DFT results

crystal; symmetry; functional; reflection dip wavelength λ_dip [nm]; reflectance at the dip [%]
CaBi2TeO8; Cmmm; r²SCAN; 730; 10
LaAu4Al4; P42/nmc; r²SCAN; 390; 52
LaMg8Ag4; I4/mmm; r²SCAN; 450; 58
SnSbO4; I41md, #109; r²SCAN; 440; 6
Sc6CoSb2; P-62m, #189; r²SCAN; 460; 39
In10GaSn4; I4/m, #87; r²SCAN; 570; 63
Ti3RuRh2; P4/mmm, #123; r²SCAN; 660; 47
Mg3Ni2Sn; Fd-3m, #227; r²SCAN; 510; 58
V2Ru3In; P4/mmm; r²SCAN; 720; 59
Ti2RhGe2; P4/mbm, #127; r²SCAN; 530; 48
Mg2Pd6H; Fm-3m; r²SCAN; 610; 50
PtInTe4; C2/m, #12; r²SCAN+rVV10; 470; 54